TlAs3O8 in P-3 | r²SCAN | energy of formation: -1.22 eV/atom
hafnium silicide HfSi in Cmcm | r²SCAN | net moment: 0.00 μB/atom
Mo4S3SeTe4 in P3m1, +0.8% biaxial strain in the (0001) plane | r2SCAN+rVV10 (remark: without LO-TO splitting) | top optical phonon: 427 cm-1
vanadium manganese phosphide VMnP2 in Pmc21 | r²SCAN | log moment slope with log volume: 2.12 | hydrostatic bulk modulus: 76.1 GPa
Ta2Se3(10-1) grown on V(110) | r2SCAN+rVV10 | work of separation: 2.40 J/m² | shortest distance across: 2.43 Å | contact potential: -0.347 eV
Y-Ni-Ag compound Y4Ni2Ag5 in P2/m | r²SCAN | bulk modulus: 75 GPa
BaTe3O8 in C2/c | r²SCAN | mean electron mass: 0.75 m_e
CuOCl in Pna21 | SevenNet-l3i5+D3(BJ) (machine-learned potential) | volume: 17.0 Å³/atom